Within GGA-PBEsol, MgSc4P4O in P-43m is found to have a volume of the conventional unit cell of 185.5 Å³ and a number of atoms in the cell of 10.
Zr2CO2 in P-3m1, no. 164 was studied in r2SCAN+rVV10, where its volume of the conventional unit cell equals 59.65 Å³ and its number of formula units Z equals 1.
Within r²SCAN, MgZnS2 in I-42d is found to have a volume of the conventional unit cell of 337.4 Å³ and a number of formula units Z of 4.
Within MACE-MPA-0 (machine-learned potential), AgMnZrS4 in Imma (remark: not the ground state) is found to have a volume of the conventional unit cell (Z = 4) of 593.5 Å³.
Within HISS, Ni2Cu2RhTa in Imm2, no. 44 is found to have a volume of the conventional unit cell of 145.7 Å³, a number of atoms in the cell of 12 and a volume per atom of 12.14 Å³.
RuO2 in P42/mnm was studied in r²SCAN, where its volume of the conventional unit cell (Z = 2) equals 62.88 Å³.
Co in Fm-3m, no. 225 was studied in GGA-PBEsol, where its volume of the conventional unit cell (4 atoms) equals 41.46 Å³.
Within HSE, wolframite-type NiMoO4 in P2/c is found to have a volume of the conventional unit cell of 126.8 Å³ and a number of atoms in the cell of 12.
Within PET-OMat-S (machine-learned potential), Li2KSb in Pmmn, no. 59 is found to have a volume of the conventional unit cell of 224.0 Å³ and a number of atoms in the cell of 8.
Within GGA-PBEsol, Cd5PbS3Se3 in Cm, no. 8 is found to have a volume of the conventional unit cell of 664.7 Å³ and a number of atoms in the cell of 24.
Cs3InBr6 in Fm-3m was studied in MACE-MPA-0+D3(BJ) (machine-learned potential), where its volume of the conventional unit cell (Z = 4) equals 1746 Å³.
Within rev-vdW-DF2, skippenite (Bi2Se2Te) in R-3m, no. 166 is found to have a volume of the conventional unit cell (hexagonal axes, Z = 3) of 473.5 Å³ and a volume per atom of 31.57 Å³.